Calculated properties

GeCl2F2 (P21/c); r2SCAN+D4; calculated E_g (direct): 5.12 eV
copper niobium selenide CuNbSe2 (P63mc, hexagonal); DFT-HSE06; calculated E_g (direct): 1.46 eV
sodium copper manganese telluride NaCuMnTe2 (R3m, rhombohedral); DFT-HSE06; calculated E_g (direct): 1.63 eV
cesium copper oxide CsCuO (Cmcm, orthorhombic); r2SCAN+rVV10; calculated E_g (direct): 1.16 eV
MgB2C2 (P-3m1, trigonal); DFT-HSE06; calculated E_g (direct): 3.97 eV
thallium manganese selenide Tl2MnSe2 (C2/m, monoclinic); DFT-HSE06; calculated E_g (direct): 1.68 eV
rubidium yttrium oxide RbYO2 (R-3m, rhombohedral); DFT-PBE; calculated E_g (direct): 3.80 eV
Bi2TeO6 (Cmce); DFT-HSE06; calculated E_g (direct): 2.97 eV; calculated band gap including spin-orbit coupling: 2.91 eV; density ρ: 8.84 g/cm3; signed distance to the hull of all other phases (positive above): 6 meV atom⁻¹
rubidium pentafluoroaluminate (P4/mmm, tetragonal); DFT-HSE06; calculated E_g (direct): 8.37 eV
aluminium tantalate (P21/c, monoclinic); DFT-HSE06; calculated E_g (direct): 4.01 eV
lead iron oxide PbFeO2 (Imma, orthorhombic); r2SCAN+U; calculated E_g (direct): 2.43 eV
cesium thallium gallium fluoride CsTl2GaF6 (P21/m, monoclinic); DFT-HSE06; calculated E_g (direct): 5.65 eV; density ρ: 6.11 g/cm3; signed distance to the hull of all other phases (positive above): 0 meV atom⁻¹